r2SCAN gives the tetragonal ScHf2Sb (110) surface [I-4] (remark: on (110), next to Hf and Sc) a final-state energy for H2O dissociation onto adjacent sites (r2SCAN) of -3.92 eV.